Simulation summary

We ran r2SCAN+D3(BJ)-ATM on rhombohedral Mg₅SSeTe₃ (No. 160) and found that its unit-cell volume (hexagonal axes) is 882.2 Å³, its number of formula units Z is 3 and its volume per atom is 29.41 Å³.
When monoclinic Y₂ScInN₄ (No. 10) is calculated with PET-MAD-S 1.6 (machine-learned potential), the unit-cell volume is 106.5 Å³ and the number of formula units Z is 1.
When cuprite-type Ag₂O is calculated with GGA-PBEsol, the unit-cell volume (6 atoms) is 104.5 Å³.
When BaLa5Ir3 (C2/m) is calculated with r²SCAN, the unit-cell volume (Z = 4) is 1275 Å³ and the volume per atom is 35.43 Å³.